Simulation summary

Crystal; Symmetry; Method; Result
Ca4ScSe5; I4/mmm; r²SCAN+rVV10; "electric field gradient Vzz at Sc -1.98 ×10²¹ V/m²; (Vxx − Vyy)/Vzz at the Sc site 0.00; size of the Sc NMR quadrupolar coupling CQ 10.5 MHz; highest NQR transition frequency for Sc 2.25 MHz"
Rb2Sr(SeO3)2; R-3m; r2SCAN; "electric field gradient Vzz at Rb 0.77 ×10²¹ V/m²; (Vxx − Vyy)/Vzz at the Rb site 0.00; size of the Rb NMR quadrupolar coupling CQ 2.48 MHz; highest NQR transition frequency for Rb 1.24 MHz; electric field gradient Vzz at Sr -4.88 ×10²¹ V/m²; (Vxx − Vyy)/Vzz at the Sr site 0.00"
La4AuAsSe2; P2/m; r²SCAN+rVV10; "electric field gradient Vzz at As 1.10 ×10²¹ V/m²; (Vxx − Vyy)/Vzz at the As site 0.88; size of the As NMR quadrupolar coupling CQ 8.30 MHz; highest NQR transition frequency for As 4.66 MHz"
TiVMnCo; P4mm; r2SCAN; "electric field gradient Vzz at Co -0.72 ×10²¹ V/m²; (Vxx − Vyy)/Vzz at the Co site 0.00; size of the Co NMR quadrupolar coupling CQ 7.36 MHz; highest NQR transition frequency for Co 1.58 MHz"